rutile TiO2 (P42/mnm), Ga on Ti's site
functional: HSE06
remark: sensitive to the host's soft mode
net spin moment (charge +1): 2 μB
net spin moment (charge 0): 1 μB
net spin moment (charge -1): 0 μB

monoclinic HfO2 (P21/c), Al on Hf's site next to Sr on Hf's site
functional: HSE06
remark: the host may rearrange around Al_Hf–Sr_Hf(+1); a lower state of Al_Hf–Sr_Hf(+1) may be missing
net spin moment (charge +1): 2 μB

zinc-blende GaAs (No. 216), Ga–H complex (Ga_As–H_i)
functional: HSE06
remark: another spin is within 0.1 eV
net spin moment (charge +1): 0 μB

Ge-I, Sb–vacancy pair (SbGe–VGe)
functional: HSE06
remark: another spin is within 0.1 eV
net spin moment (charge -1): 2 μB

beta-Ga2O3 (C2/m), F on O's site next to S on O's site
functional: HSE06
net spin moment (charge +3): 0 μB
net spin moment (charge +1): 0 μB

β-Si3N4 (P63/m), Hf on Si's site
functional: HSE06
net spin moment (charge 0): 0 μB
net spin moment (charge -1): 1 μB

alpha-Al2O3, Mg–vacancy complex (MgAl–VAl)
functional: HSE06
remark: Mg_Al–v_Al(-4) may not be converged; Mg_Al–v_Al can rearrange into a lower defect
net spin moment (charge -4): 0 μB

monoclinic ZrO2, Nb–Sr complex (NbZr–SrZr)
functional: HSE06
remark: the host may rearrange around Nb_Zr–Sr_Zr(+1)
net spin moment (charge +1): 0 μB

w-AlN, Ca–O complex (CaAl–ON)
functional: HSE06
net spin moment (charge +1): 1 μB
net spin moment (charge 0): 0 μB

HfZrO4 (No. 7), Ga–Ti complex (GaHf–TiHf), modeled as an ordered alloy
functional: HSE06
remark: some electrons of Ga_Hf–Ti_Hf(-4) may be the host's own; the host may rearrange around Ga_Hf–Ti_Hf(-4)
net spin moment (charge -4): 1 μB

alpha-quartz GeO2 (P3121), Al on Ge's site next to a vacancy of O
functional: HSE06
remark: a lower state of Al_Ge–v_O(+2) may be missing
net spin moment (charge +2): 1 μB

bixbyite In2O3 (No. 206), Hf–Zn complex (HfIn–ZnIn)
functional: HSE06
net spin moment (charge +1): 1 μB
net spin moment (charge 0): 0 μB

Si2N2O (No. 36), Al–O complex (AlSi–ON)
functional: HSE06
remark: the host may rearrange around Al_Si–O_N(-2)
net spin moment (charge -2): 0 μB

cubic Y2O3 (No. 206), Ca–Ge complex (CaY–GeY)
functional: HSE06
remark: some electrons of Ca_Y–Ge_Y(-4) may be the host's own
net spin moment (charge -4): 0 μB

ZB InP, Cd–vacancy complex (CdIn–VIn)
functional: HSE06
remark: Cd_In–v_In can rearrange into a lower defect
net spin moment (charge -3): 1 μB

2H-WSe2 (P63/mmc), O on Se's site next to Re on W's site
functional: HSE06
net spin moment (charge +1): 0 μB
net spin moment (charge 0): 1 μB
net spin moment (charge -1): 0 μB

zinc-blende ZnSe (No. 216), Al–Cl complex (AlZn–ClSe)
functional: HSE06
net spin moment (charge +2): 0 μB

MgO (No. 225), magnesium divacancy (VMg–VMg)
functional: HSE06
remark: v_Mg–v_Mg(0) can rearrange into a lower defect; the host may rearrange around v_Mg–v_Mg(0)
net spin moment (charge 0): 2 μB

diamond cubic Si, Pt–Sn complex (PtSi–SnSi)
functional: HSE06
remark: another spin is within 0.1 eV
net spin moment (charge 0): 0 μB

low quartz (SiO2), C–Ga complex (CSi–GaSi)
functional: HSE06
net spin moment (charge 0): 1 μB
net spin moment (charge -1): 0 μB

Cu2O (No. 224), Mg–Zn complex (MgCu–ZnCu)
functional: HSE06
remark: the host may rearrange around Mg_Cu–Zn_Cu(0)
net spin moment (charge 0): 0 μB

wurtzite GaN, Ge–Si complex (GeGa–SiGa)
functional: HSE06
net spin moment (charge +2): 0 μB

4H-SiC (No. 186), F–N complex (F_C–N_i)
functional: HSE06
remark: F_C–N_i can rearrange into a lower defect
net spin moment (charge +1): 1 μB

zircon-type HfSiO4, Al–N complex (AlSi–NO)
functional: HSE06
remark: Al_Si–N_O(+4) has rearranged away from the named sites
net spin moment (charge +4): 0 μB

zircon-type ZrSiO4, F–P complex (FO–PSi)
functional: HSE06
remark: some electrons of F_O–P_Si(-4) may be the host's own
net spin moment (charge -4): 0 μB

zinc-blende SiGe, P–vacancy complex (PSi–VGe), modeled as an ordered alloy
functional: HSE06
remark: P_Si–v_Ge(0) can rearrange into a lower defect
net spin moment (charge 0): 1 μB

BN (No. 216), vacant B site (VB)
functional: HSE06
net spin moment (charge 0): 3 μB
net spin moment (charge -1): 2 μB
net spin moment (charge -2): 1 μB

wurtzite ZnO (No. 186), Li–Si complex (LiZn–SiZn)
functional: HSE06
net spin moment (charge +1): 0 μB

InGaZnO4 (No. 10), Al–H complex (Al_Zn–H_i), modeled as an ordered alloy
functional: HSE06
net spin moment (charge +2): 0 μB

hexagonal La2O3, Sr–vacancy complex (SrLa–VO)
functional: HSE06
net spin moment (charge +1): 0 μB
net spin moment (charge 0): 1 μB
net spin moment (charge -1): 0 μB
net spin moment (charge -3): 2 μB